{"formula": "rhombohedral Bi2MgSnO6", "sg": "R3", "xc": "HSE06", "theoretical band gap [eV]": 4.2}
{"formula": "orthorhombic ordered Sr0.75Ca0.25Sn4", "sg": "Imm2", "xc": "r2SCAN", "states at the Fermi level [per eV per atom]": 0.52}
{"formula": "monoclinic PdCu2", "sg": "C2/m", "xc": "r2SCAN", "unscreened plasma energy of free electrons [eV]": 6.34, "least unscreened plasma energy over polarisations [eV]": 6.06, "plasmonic quality −ε1/ε2 at 633 nm": 0.58, "sunlight absorbed by an opaque piece [%]": 33, "daylight through a 10 nm film [%]": 28, "width of hyperbolic range [eV]": 0.00}
{"formula": "monoclinic zirconium dioxide", "case": "Ge–Hf defect pair (Ge(Zr)–Hf(Zr))", "xc": "HSE06", "remark": "shallow levels aren't counted", "highest stable charge [e]": 1, "lowest stable charge [e]": -2}
{"formula": "tetragonal InVO4 (indium vanadate)", "sg": "I-4", "xc": "HSE06", "theoretical least direct gap [eV]": 4.81}
{"formula": "monoclinic Y5Ge2O12", "sg": "C2/m", "xc": "PBEsol", "theoretical band gap [eV]": 0.0}
{"formula": "rhombohedral YScSe2", "sg": "R-3m", "xc": "r2SCAN", "unscreened plasma energy of free electrons [eV]": 5.74, "lowest plasmon [eV]": 2.69, "width of clear window above plasmon [eV]": 0.00, "plasmonic quality −ε1/ε2 at 633 nm": 1.7, "sunlight absorbed by an opaque piece [%]": 34, "daylight through a 10 nm film [%]": 75}
{"formula": "Gd3WB7", "sg": "Cmcm", "xc": "r2SCAN", "nearest neighbours (B–B) [Å]": 1.80, "nearest neighbours (W–B) [Å]": 2.32, "nearest neighbours (Gd–B) [Å]": 2.67}